Calculated properties

- tetragonal Pd4Pt5Zn (space group P4/mmm, No. 123): r2SCAN unit cell volume 148.8 Å³, number of atoms in the cell 10, volume per atom 14.88 Å³
- hexagonal Mg5Si (space group P-62m, No. 189): HSE06 unit cell volume (6 atoms) 125.3 Å³, volume per atom 20.89 Å³
- rhombohedral WTaC (space group R3m, No. 160): PBEsol unit cell volume (hexagonal axes) 116.5 Å³, number of formula units Z 3
- triclinic tetrasodium orthosilicate (Na4SiO4) (space group P-1, No. 2): r2SCAN unit cell volume 225.9 Å³, number of atoms in the cell 18
- orthorhombic HfIrAu (space group Cmcm, No. 63): rev-vdW-DF2 unit cell volume (Z = 4) 211.4 Å³, volume per atom 17.61 Å³
- orthorhombic Y3Sc2Ni5Sb5 (space group Imm2, No. 44): r2SCAN unit cell volume 605.4 Å³, number of formula units Z 2, volume per atom 20.18 Å³
- orthorhombic LaPdZn (space group Pnma, No. 62): r2SCAN unit cell volume (Z = 4) 258.4 Å³
- tetragonal Hf3GeO8 (space group P4/mmm, No. 123): r2SCAN unit cell volume 124.9 Å³, number of atoms in the cell 12
- orthorhombic SrZnIn4 (space group Cmcm, No. 63): r2SCAN unit cell volume (24 atoms) 616.8 Å³, volume per atom 25.70 Å³
- tetragonal ZnGa2SnN4 (space group I-4, No. 82): r2SCAN unit cell volume 197.8 Å³, number of formula units Z 2, volume per atom 12.36 Å³
- orthorhombic HfTiTa2Mo2Pb2 (space group Cmmm, No. 65): PBEsol unit cell volume 643.8 Å³, number of formula units Z 4, volume per atom 20.12 Å³
- triclinic AgSc2O2(PO4) (space group P-1, No. 2): r2SCAN+rVV10 unit cell volume (20 atoms) 261.8 Å³
- trigonal Sn3STe2 (space group P-3m1, No. 164): MACE-MPA-0 (machine-learned potential) unit cell volume 180.1 Å³, number of atoms in the cell 6
- tetragonal Na2RbPS4 (space group I-42m, No. 121): r2SCAN unit cell volume (16 atoms) 414.4 Å³, volume per atom 25.90 Å³
- MnP-type nickel monosilicide: PBE unit cell volume 97.81 Å³, number of formula units Z 4
- α′-CoFe: LDA unit cell volume 21.13 Å³, number of atoms in the cell 2
- monoclinic Bi2OS2 (space group C2/m, No. 12): r2SCAN+rVV10 unit cell volume 465.4 Å³, number of formula units Z 4
- Mg2HfZr2 (space group I4/mmm): r2SCAN unit cell volume (10 atoms) 226.3 Å³, volume per atom 22.63 Å³
- ZnHg2STe2 (space group P3m1): MACE-MPA-0 (machine-learned potential) unit cell volume 187.4 Å³, number of atoms in the cell 6
- rhombohedral Al2PSb (space group R3m, No. 160): RPBE unit cell volume (hexagonal axes) 309.7 Å³, number of formula units Z 3
- hexagonal TaNbC2 (space group P-6m2, No. 187): PET-OMat-S (machine-learned potential) unit cell volume 53.24 Å³, number of formula units Z 1, volume per atom 13.31 Å³
- tetragonal Y2VAsO8 (space group I-4m2, No. 119): LDA unit cell volume 304.5 Å³, number of formula units Z 2
- ZrTi3SO7 (space group Cm): PBEsol unit cell volume 312.1 Å³, number of formula units Z 2
- AgSbTe2 (space group R-3m): HSEsol unit cell volume (hexagonal axes) 326.3 Å³, number of formula units Z 3, volume per atom 27.19 Å³